CsSiBr3 (#160)
functional: HSE06+D3
conventional cell volume (hexagonal axes): 504.0 Å³
number of formula units Z: 3